Calculated properties

Crystal	Space group	Case	Method	Remark	Net moment [μB per atom]
U₂CuNiP₄	P4̄m2	1 + 1 superlattice	mTASK	-	0.47
CoV₂Se₄	C2/m	-	r2SCAN meta-GGA	-	0.00
KNaFe₂I₈	C2/m	-	r²SCAN+U+rVV10	-	0.00
B2 NdCd	-	-	r²SCAN+SOC	doubtful: differences from other cells or methods may come from unequal k-meshes, smearings or other settings	1.89
DyIrSi₃	I4mm	-	PBEsol+U+SOC	-	0.98
Sr₂MnTaO₆	I4/mmm	-	r²SCAN+U	-	0.00
La₂Rh₄FeSb₃	P4̄m2	on the lattice of La2Rh4FeAs3	AM05	-	0.31
Ba₅BiAs₂	I4/mcm	-	r²SCAN+rVV10	-	0.12
BiPtTe	P2₁3	-	r2SCAN meta-GGA	-	0.00
Ir₂Co₂SiGe	P4mm	1 + 1 superlattice	WC	-	0.29
monoclinic CoGe	-	-	r2SCAN meta-GGA	-	0.00
TiMnIrPd	P4₂/mmc	-	optB86b-vdW	-	0.90
CuB₂O₄	Pbam	-	r²SCAN+U+rVV10	-	0.00
MnSO₄	Cmcm	-1.2% biaxial strain in the (001) plane	SCAN	-	0.83
Ti₂VPt	P4₂/mmc	-	r2SCAN meta-GGA	-	0.00
CeCoGe₂	Cmcm	-	r2SCAN meta-GGA	-	0.00